Task: estimate the DFT-HSE06 result for Ca2ZnPtN (P4/mmm).
Answer: unit cell volume (Z = 1) 92.09 Å³

Q: What does PET-OMat-S (machine-learned potential) give for tetragonal CuO (P42/mmc)?
A: The volume of the unit cell (4 atoms) is 44.32 Å³.

Task: estimate the EAM (force field) result for tetragonal Zr3Fe2Cu (P4/mmm).
Answer: cell volume V 94.95 Å³ and number of formula units Z 1

Task: estimate the DFT-r2SCAN result for tetragonal Y2Ir3Ge5 (P4mm).
Answer: conventional cell volume 182.1 Å³, number of formula units Z 1 and volume per atom 18.21 Å³

Task: estimate the DFT (LDA) result for rhombohedral MgGeSb2 (R3m).
Answer: volume of the conventional unit cell (hexagonal axes) 371.3 Å³, number of atoms in the cell 12 and volume per atom 30.94 Å³

Q: What does rev-vdW-DF2 give for orthorhombic TiOBr (Pmmn)?
A: The cell volume (6 atoms) is 107.6 Å³.

Task: estimate the DFT-PBE result for orthorhombic TiIrSi (Pnma).
Answer: cell volume V (12 atoms) 176.2 Å³ and volume per atom 14.68 Å³

Task: estimate the MACE-MPA-0 (machine-learned potential) result for tetragonal KIn2CP (P4mm).
Answer: unit cell volume 134.9 Å³ and number of atoms in the cell 5